{"compound": "CaMgGe", "space_group": "No. 62", "system": "Ge self-interstitial, in the growth that favours it most", "method": "r2SCAN with HSE06 band edges", "remark": "further charges may be stable", "energy of defect formation with the Fermi level at the gap centre [eV]": 2.54}
{"compound": "diamond-cubic Ge", "space_group": "Fd-3m", "system": "Mg on Ge's site, in the growth that favours it most", "method": "r2SCAN with HSE06 band edges", "remark": "further charges may be stable", "energy of defect formation with the Fermi level at the gap centre [eV]": 1.79}
{"compound": "hexagonal Al4SiC4", "system": "substitutional P impurity at the Si site, in the growth that favours it most", "method": "r2SCAN with HSE06 band edges", "energy of defect formation with the Fermi level at the gap centre [eV]": 1.37}
{"compound": "GaAlSb2", "space_group": "I-42d", "system": "Pm on Ga's site, in the growth that favours it most", "method": "r2SCAN+rVV10 with HSE06 band edges", "energy of defect formation with the Fermi level at the gap centre [eV]": 2.44}
{"compound": "AgZn3GaS5", "space_group": "P1", "system": "Ni on Zn's site, site 1a at 0.01 0.79 0.41, in the growth that favours it most", "method": "r2SCAN with HSE06 band edges", "remark": "further charges may be stable", "energy of defect formation with the Fermi level at the gap centre [eV]": 0.37}
{"compound": "C40 CrSi2", "space_group": "P6222", "system": "P on Si's site, in the growth that favours it most", "method": "r2SCAN with HSE06 band edges", "remark": "further charges may be stable", "energy of defect formation with the Fermi level at the gap centre [eV]": 1.10}
{"compound": "wurtzite GaN", "space_group": "No. 186", "system": "substitutional Bi impurity at the Ga site, in the growth that favours it most", "method": "r2SCAN with HSE06 band edges", "remark": "further charges may be stable", "energy of defect formation with the Fermi level at the gap centre [eV]": 4.51}
{"compound": "La3CuSnSe7", "space_group": "P63", "system": "Zr on La's site, in the growth that favours it most", "method": "r2SCAN+rVV10 with HSE06 band edges", "energy of defect formation with the Fermi level at the gap centre [eV]": 1.25}
{"compound": "Ca5Sn2As6", "space_group": "Pbam", "system": "Ca vacancy, site 4g at 0.13 0.57 0, in the growth that favours it most", "method": "r2SCAN+rVV10 with HSE06 band edges", "energy of defect formation with the Fermi level at the gap centre [eV]": 0.98}
{"compound": "Sc2GeTe4", "space_group": "No. 12", "system": "substitutional Pm impurity at the Sc site, in the growth that favours it most", "method": "r2SCAN+rVV10 with HSE06 band edges", "energy of defect formation with the Fermi level at the gap centre [eV]": 0.56}
{"compound": "beta-Li3TaO4", "system": "H at an interstitial site, in the growth that favours it most", "method": "r2SCAN with HSE06 band edges", "energy of defect formation with the Fermi level at the gap centre [eV]": 1.00}
{"compound": "SnTe", "space_group": "Pnma", "system": "In on Sn's site, in the growth that favours it most", "method": "r2SCAN+rVV10 with HSE06 band edges", "energy of defect formation with the Fermi level at the gap centre [eV]": 0.39}
{"compound": "In7GaO12", "space_group": "No. 15", "system": "Ga vacancy defect, in the growth that favours it most", "method": "r2SCAN with HSE06 band edges", "energy of defect formation with the Fermi level at the gap centre [eV]": 6.14}
{"compound": "Ag2Al2SeS3", "space_group": "C2", "system": "Se on S's site, site 4c at 0.25 0.27 0.7, in the growth that favours it most", "method": "r2SCAN with HSE06 band edges", "energy of defect formation with the Fermi level at the gap centre [eV]": 0.02}
{"compound": "zinc-blende BP", "space_group": "F-43m", "system": "P vacancy, in the growth that favours it most", "method": "r2SCAN with HSE06 band edges", "remark": "further charges may be stable", "energy of defect formation with the Fermi level at the gap centre [eV]": 4.81}
{"compound": "Zn4Se3S", "space_group": "P-43m", "system": "Ho on Zn's site, in the growth that favours it most", "method": "r2SCAN with HSE06 band edges", "energy of defect formation with the Fermi level at the gap centre [eV]": 1.16}
{"compound": "C16H6O8Pb2", "space_group": "No. 12", "system": "H vacancy defect, site 8j at 0.09 0.38 0.72, in equilibrium with the phases into which the crystal would decompose", "method": "r2SCAN+rVV10 with HSE06 band edges", "energy of defect formation with the Fermi level at the gap centre [eV]": 2.14}
{"compound": "α-BaZn2As2", "space_group": "No. 62", "system": "substitutional Fe impurity at the Zn site, site 4c at 0.1 0.25 0.05, in the growth that favours it most", "method": "r2SCAN with HSE06 band edges", "remark": "further charges may be stable", "energy of defect formation with the Fermi level at the gap centre [eV]": 0.53}
{"compound": "Al2TeSe2", "space_group": "I41md", "system": "Al vacancy, in the growth that favours it most", "method": "r2SCAN+rVV10 with HSE06 band edges", "energy of defect formation with the Fermi level at the gap centre [eV]": 1.57}
{"compound": "3R-WSe2", "space_group": "No. 160", "system": "W-on-Se antisite defect, site 3a at 0 0 0.42, in the growth that favours it most", "method": "r2SCAN+rVV10 with HSE06 band edges", "energy of defect formation with the Fermi level at the gap centre [eV]": 5.15}
{"compound": "Ag3Sn2Si3P6", "space_group": "No. 217", "system": "substitutional S impurity at the P site, in the growth that favours it most", "method": "r2SCAN with HSE06 band edges", "energy of defect formation with the Fermi level at the gap centre [eV]": 1.34}
{"compound": "c-BN", "system": "substitutional C impurity at the N site, in the growth that favours it most", "method": "r2SCAN with HSE06 band edges", "remark": "further charges may be stable", "energy of defect formation with the Fermi level at the gap centre [eV]": 0.73}
{"compound": "HfTi3O8", "space_group": "P-1", "system": "interstitial O, in the growth that favours it most", "method": "r2SCAN with HSE06 band edges", "energy of defect formation with the Fermi level at the gap centre [eV]": 3.06}
{"compound": "SbAs3Se6", "space_group": "No. 11", "system": "As self-interstitial, in the growth that favours it most", "method": "r2SCAN+rVV10 with HSE06 band edges", "remark": "further charges may be stable", "energy of defect formation with the Fermi level at the gap centre [eV]": 0.98}